Simulation summary

hexagonal La₃CuAg₂In₃ (P6̄2m) was studied in DFT (r2SCAN), where its bulk resistivity times mean free path along the axis where the product is largest equals 45.9 ×10⁻¹⁶ Ω m². Within DFT (r2SCAN), hexagonal Co₃Ir (P6̄m2) is found to have a bulk resistivity times mean free path along the axis where the product is largest of 7.73 ×10⁻¹⁶ Ω m² and a spin polarization P of the electric current of 41 %. Ta2V3Mo3 (Immm) was studied in DFT (r2SCAN), where its bulk resistivity times mean free path along the axis where the product is largest equals 8.61 ×10⁻¹⁶ Ω m². Within DFT (r2SCAN), tetragonal Ni₄Al (I4/m) is found to have a bulk resistivity times mean free path along the axis where the product is largest of 10.2 ×10⁻¹⁶ Ω m² and a spin polarization P of the electric current of 71 %. Within DFT (r2SCAN), orthorhombic Nb₃W₂Mo₃ (Immm) is found to have a bulk resistivity times mean free path along the axis where the product is largest of 9.24 ×10⁻¹⁶ Ω m². monoclinic NiMnSe₄ (P2/m) was studied in r2SCAN+rVV10, where its bulk resistivity times mean free path along the axis where the product is largest equals 28.1 ×10⁻¹⁶ Ω m² and its spin polarization P of the electric current equals 62 %. Within DFT (r2SCAN), orthorhombic V₆MnGa (Amm2) is found to have a bulk resistivity times mean free path along the axis where the product is largest of 15.5 ×10⁻¹⁶ Ω m² and a spin polarization P of the electric current of 22 %. tetragonal Zr₅Zn₄Si₄ (I4/m) was studied in DFT (r2SCAN), where its bulk resistivity times mean free path along the axis where the product is largest equals 31.2 ×10⁻¹⁶ Ω m². hexagonal Mg₃Cu₂AgIn₃ (P6̄2m) was studied in DFT (r2SCAN), where its bulk resistivity times mean free path along the axis where the product is largest equals 14.1 ×10⁻¹⁶ Ω m². monoclinic Sr₂ZnSn₃ (Cm) was studied in DFT (r2SCAN), where its bulk resistivity times mean free path along the axis where the product is largest equals 96.4 ×10⁻¹⁶ Ω m². Within DFT (r2SCAN), tetragonal BaMgAgGe₂ (I4̄m2) is found to have a bulk resistivity times mean free path along the axis where the product is largest of 25.2 ×10⁻¹⁶ Ω m². Within DFT (r2SCAN), Ba2Au3Zn5 (Ibam) is found to have a bulk resistivity times mean free path along the axis where the product is largest of 28.9 ×10⁻¹⁶ Ω m².